Calculated properties

BaRh8Ga6Bi2 in P4/mmm
functional: r2SCAN
Wulff-averaged surface energy: 0.62 J/m²
largest {hkl} Wulff area fraction: 65 %
equilibrium crystal shape (ECS) flatness: 3.97
elongation of the Wulff polyhedron: 1
Wadell sphericity of the Wulff polyhedron: 0.68
5 nm particle formation energy: -0.550 eV/atom

cubic Ti3ZnN in #221
functional: r2SCAN
Wulff-averaged surface energy: 2.14 J/m²
largest {hkl} Wulff area fraction: 64.7 %
equilibrium crystal shape (ECS) flatness: 1
elongation of the Wulff polyhedron: 1
Wadell sphericity of the Wulff polyhedron: 0.92
5 nm particle formation energy: -0.744 eV/atom

rhombohedral Ba3Y2O6 in #167
functional: r2SCAN
Wulff-averaged surface energy: 0.84 J/m²
largest {hkl} Wulff area fraction: 52 %
equilibrium crystal shape (ECS) flatness: 1
elongation of the Wulff polyhedron: 1.36
Wadell sphericity of the Wulff polyhedron: 0.92
5 nm particle formation energy: -3.139 eV/atom

Li4Pd2Sn in R-3m
functional: r²SCAN+rVV10
Wulff-averaged surface energy: 0.897 J/m²
equilibrium crystal shape (ECS) flatness: 1.16
elongation of the Wulff polyhedron: 1
Wadell sphericity of the Wulff polyhedron: 0.96
5 nm particle formation energy: -0.310 eV/atom